r2SCAN+D4 predicts that TeSe2 (C2/m, #12) has a conventional cell volume (Z = 2) of 171.5 Å³ and a volume per atom of 28.58 Å³.
DFT (r2SCAN) predicts that Fe2Co3Ga (P-3m1, #164) has a volume of the conventional unit cell of 137.0 Å³ and a number of formula units Z of 2.